DFT results

Within r2SCAN meta-GGA, SrGeF [R-3m] (300 K) is found to have a median free path of the heat carriers of 23 nm, a median group velocity of heat-carrying phonons of 2.4 km s⁻¹ and a median τph (heat carriers) of 9.3 ps.

Within r2SCAN meta-GGA, Ce2CdO2Se2 [P4_2/nmc] (300 K) is found to have a median free path of the heat carriers of 18 nm, a median group velocity of heat-carrying phonons of 2.1 km s⁻¹ and a median τph (heat carriers) of 10 ps.

Within r2SCAN meta-GGA, MoPt2-type VPt2 (600 K) is found to have a median free path of the heat carriers of 8.1 nm, a median group velocity of heat-carrying phonons of 2.0 km s⁻¹ and a median τph (heat carriers) of 4.1 ps.

CaGa2S4 [Fddd] (at 300 K) was studied in r2SCAN meta-GGA, where its median free path of the heat carriers equals 38 nm, its median group velocity of heat-carrying phonons equals 2.8 km s⁻¹ and its median τph (heat carriers) equals 12 ps.

Ca2CuRh3O8 [Cm] (300 K) was studied in r2SCAN meta-GGA, where its median free path of the heat carriers equals 68 nm, its median group velocity of heat-carrying phonons equals 2.9 km s⁻¹ and its median τph (heat carriers) equals 18 ps.

Within r2SCAN+rVV10, Si2Te [Cmcm] (600 K) is found to have a median free path of the heat carriers of 16 nm, a median group velocity of heat-carrying phonons of 2.4 km s⁻¹ and a median τph (heat carriers) of 6.0 ps.

Within r2SCAN+rVV10, Hf2TiS6 [C2/m] (300 K) is found to have a median free path of the heat carriers of 60 nm, a median group velocity of heat-carrying phonons of 2.6 km s⁻¹ and a median τph (heat carriers) of 26 ps.

Ba7Ti2Nb4O21 [R-3m] (300 K) was studied in r2SCAN meta-GGA, where its median free path of the heat carriers equals 28 nm, its median group velocity of heat-carrying phonons equals 2.7 km s⁻¹ and its median τph (heat carriers) equals 8.0 ps.

Within r2SCAN+rVV10, Sr3InP3 [Pnma] (300 K) is found to have a median free path of the heat carriers of 27 nm, a median group velocity of heat-carrying phonons of 2.2 km s⁻¹ and a median τph (heat carriers) of 12 ps.

Within r2SCAN+rVV10, Sr4SnSe5 [I4] (300 K) is found to have a median free path of the heat carriers of 21 nm, a median group velocity of heat-carrying phonons of 1.9 km s⁻¹ and a median τph (heat carriers) of 8.9 ps.

BaAuO2 [C2/m] (600 K) was studied in r2SCAN meta-GGA, where its median free path of the heat carriers equals 5.1 nm, its median group velocity of heat-carrying phonons equals 1.8 km s⁻¹ and its median τph (heat carriers) equals 3.4 ps.

BaSr2S3 [P-3m1] (300 K) was studied in r2SCAN+rVV10, where its median free path of the heat carriers equals 42 nm, its median group velocity of heat-carrying phonons equals 2.4 km s⁻¹ and its median τph (heat carriers) equals 19 ps.

SrCaFe(PO4)2 [P-1] (300 K) was studied in r2SCAN+U, where its median free path of the heat carriers equals 17 nm, its median group velocity of heat-carrying phonons equals 2.9 km s⁻¹ and its median τph (heat carriers) equals 5.7 ps.

Within r2SCAN meta-GGA, Cu2CdSiTeSe3 [Cm] (300 K) is found to have a median free path of the heat carriers of 150 nm, a median group velocity of heat-carrying phonons of 2.0 km s⁻¹ and a median τph (heat carriers) of 53 ps.

Within r2SCAN meta-GGA, LiInSiO4 olivine (300 K) is found to have a median free path of the heat carriers of 24 nm, a median group velocity of heat-carrying phonons of 3.4 km s⁻¹ and a median τph (heat carriers) of 7.6 ps.

Cu2MgO4 [I4_1/a] (300 K) was studied in r2SCAN meta-GGA, where its median free path of the heat carriers equals 26 nm, its median group velocity of heat-carrying phonons equals 3.5 km s⁻¹ and its median τph (heat carriers) equals 5.9 ps.

Within r2SCAN meta-GGA, Mg2NbN3 [C2/c] (at 600 K) is found to have a median free path of the heat carriers of 42 nm, a median group velocity of heat-carrying phonons of 4.3 km s⁻¹ and a median τph (heat carriers) of 8.9 ps.

MgGaO(BO3) [Pnma] (at 600 K) was studied in r2SCAN meta-GGA, where its median free path of the heat carriers equals 14 nm, its median group velocity of heat-carrying phonons equals 3.8 km s⁻¹ and its median τph (heat carriers) equals 2.9 ps.

Sc2SeO6 [P321] (300 K) was studied in r2SCAN meta-GGA, where its median free path of the heat carriers equals 45 nm, its median group velocity of heat-carrying phonons equals 3.7 km s⁻¹ and its median τph (heat carriers) equals 11 ps.

Ba2Cu2NiF12 [P-1] (300 K) was studied in r2SCAN+U, where its median free path of the heat carriers equals 16 nm, its median group velocity of heat-carrying phonons equals 2.2 km s⁻¹ and its median τph (heat carriers) equals 6.2 ps.

Within r2SCAN+rVV10, Sr3Te2S [I4/mmm] (300 K) is found to have a median free path of the heat carriers of 24 nm, a median group velocity of heat-carrying phonons of 2.0 km s⁻¹ and a median τph (heat carriers) of 10 ps.

CsErZnSe3 [Cmcm] (300 K) was studied in r2SCAN+rVV10, where its median free path of the heat carriers equals 16 nm, its median group velocity of heat-carrying phonons equals 1.5 km s⁻¹ and its median τph (heat carriers) equals 11 ps.

Within r2SCAN meta-GGA, ZnAlAsSe [R3m] (300 K) is found to have a median free path of the heat carriers of 95 nm, a median group velocity of heat-carrying phonons of 2.5 km s⁻¹ and a median τph (heat carriers) of 40 ps.

Within r2SCAN meta-GGA, Sr3Sc(BO3)3 [R-3] (300 K) is found to have a median free path of the heat carriers of 14 nm, a median group velocity of heat-carrying phonons of 3.1 km s⁻¹ and a median τph (heat carriers) of 4.6 ps.

Mg2MnSc2S6 [C2/m] (600 K) was studied in r2SCAN meta-GGA, where its median free path of the heat carriers equals 11 nm, its median group velocity of heat-carrying phonons equals 3.4 km s⁻¹ and its median τph (heat carriers) equals 2.9 ps.

Sr2SeS [R-3m] (at 300 K) was studied in r2SCAN+rVV10, where its median free path of the heat carriers equals 36 nm, its median group velocity of heat-carrying phonons equals 2.2 km s⁻¹ and its median τph (heat carriers) equals 14 ps.

Within r2SCAN meta-GGA, TaRh2 [Pnma] (300 K) is found to have a median free path of the heat carriers of 9.7 nm, a median group velocity of heat-carrying phonons of 1.9 km s⁻¹ and a median τph (heat carriers) of 5.1 ps.

Within r2SCAN meta-GGA, hexagonal TaB2 (300 K) is found to have a median free path of the heat carriers of 86 nm, a median group velocity of heat-carrying phonons of 2.6 km s⁻¹ and a median τph (heat carriers) of 38 ps.

Ba3Co2RuO9 [Cm] (300 K) was studied in r2SCAN+U, where its median free path of the heat carriers equals 26 nm, its median group velocity of heat-carrying phonons equals 2.7 km s⁻¹ and its median τph (heat carriers) equals 10 ps.

HgAl2Te4 [I-4] (at 600 K) was studied in r2SCAN+rVV10, where its median free path of the heat carriers equals 39 nm, its median group velocity of heat-carrying phonons equals 1.7 km s⁻¹ and its median τph (heat carriers) equals 21 ps.

Within r2SCAN meta-GGA, YRhF6 [R-3] (300 K) is found to have a median free path of the heat carriers of 16 nm, a median group velocity of heat-carrying phonons of 2.5 km s⁻¹ and a median τph (heat carriers) of 5.5 ps.